Computed values

- La2PdZn (Amm2): mBEEF density of states within about 0.2 eV of the Fermi energy 0.972 states/eV per atom, mean Fermi velocity ⟨vF⟩ 2.663 10⁵ m/s
- RhVGe (#62): r²SCAN second-order elastic constant C11 199 GPa, second-order elastic constant C12 115 GPa, second-order elastic constant C13 126 GPa, second-order elastic constant C22 287 GPa, second-order elastic constant C23 128 GPa, second-order elastic constant C33 329 GPa
- GaSrSb (#62): r2SCAN+rVV10 average atomic basin volume of strontium from Bader analysis 20.7 Å³, average atomic basin volume of gallium from Bader analysis 24.2 Å³, average atomic basin volume of antimony from Bader analysis 45.5 Å³
- MoW₄Nb₃ (#99): r²SCAN theoretical band gap Eg 0.00 eV
- Co₂SmP₂(001) (#62): RPBE Ead of H using RPBE -0.76 eV, Ead of N using RPBE -0.34 eV, RPBE adsorption energy difference E_ads(H) − E_ads(N) -0.42 eV
- Zn₄PdSr₂Si₃ (#115): r²SCAN bare conduction-electron plasma energy Ep 3.88 eV, lowest of the three principal unscreened plasma energies 2.69 eV, lowest plasmon excitation energy 13.29 eV, fraction of incident sunlight absorbed by an opaque specimen 47 %, visible light transmittance of a 10 nm film 23 %, hyperbolic spectral bandwidth Δ(ħω) 0.00 eV
- C₁₅H₁₇N₃O (#2): r2SCAN+rVV10 second-order elastic constant C11 19.3 GPa, second-order elastic constant C12 9.7 GPa, second-order elastic constant C13 12.4 GPa, second-order elastic constant C22 19.1 GPa, second-order elastic constant C23 10.2 GPa, second-order elastic constant C33 17.3 GPa
- AlMnCo₂ (#123): GGA-PBEsol lowest ω_opt(Γ) (< 0 if imaginary) 171.5 cm-1
- C₂₀H₁₇ClN₂O₄ (#1): r2SCAN+rVV10 energy separation ΔE to the next valence band 0.01 eV
- La2MgZn (P4/mmm): r²SCAN reflectivity at 450 nm 64 %, reflectivity at 550 nm 60 %, reflectivity at 633 nm 61 %, reflectivity at 650 nm 61 %
- Ag₆Pd₃La₂ (#189): r²SCAN maximum ρλ over the transport axes 24.4 ×10⁻¹⁶ Ω m²
- C₂₀H₂₀MnN₂O₈ (#2): r2SCAN+rVV10 shear modulus 9.1 GPa, E-modulus 24.0 GPa, negative ratio of transverse to axial strain 0.32, mass density 1.72 g/cm^3, modulus of hydrostatic compression 19.5 GPa, elastic anisotropy index Aᵁ 5.8
- InLaBaO₄ (#14): r²SCAN energy separation ΔE to the next valence band 0.00 eV
- SnFeZnO₄ (#91): r2SCAN+U shear modulus 48.0 GPa, E-modulus 131 GPa, negative ratio of transverse to axial strain 0.36, mass density 6.07 g/cm^3, modulus of hydrostatic compression 157 GPa, elastic anisotropy index Aᵁ 1.6
- NaInC₂O₆ (#148): r²SCAN E above hull 0.0 meV per atom, cohesive energy of the solid 5.31 eV per atom, mass density 3.83 g/cm^3
- SnAg₃P₇ (#11), neutral V_Sn, under tin-rich conditions: r²SCAN unrelaxed E_form 3.08 eV, ΔM_tot 0.0 μB
- KSrNpCl6 (P-31c): r2SCAN+U E above hull 63 meV per atom, mass density 3.10 g/cm^3
- KClF₆ (#148), uniaxial strain ε = +2.25% along [112̄0]: r2SCAN+D3(BJ) lowest ω_opt(Γ) (< 0 if imaginary) 67.33 cm-1, average ε∞ 2.494, directionally averaged long-wavelength refractive index 1.579
- SnPtIrSiSb (#1): r2SCAN+rVV10 theoretical band gap Eg 0.00 eV
- Pt₈Ti (#139): r2SCAN+rVV10 shear modulus 97 GPa, E-modulus 261 GPa
- CsGeF₃ (#161): SevenNet-0 (machine-learned potential) K0 12 GPa
- In₂AgLiSe₄ (#82), +2% biaxial strain in (100), no Poisson relaxation: AM05 theoretical band gap Eg 0.89 eV
- GaSiCN (#156), temperature: 300: r²SCAN lattice contribution to the c-axis thermal conductivity at 300 K from Boltzmann transport theory at the r2SCAN level 174.80 W/mK
- Y₂Si₃O₃N₄ melilite: r²SCAN shear modulus 102 GPa, E-modulus 255 GPa